{"compound": "BaSrH2Br4", "space_group": "P1", "system": "P1 order with 67% unlike pairs", "method": "HSE06", "energy relative to the Pm order [meV/atom]": 1.695}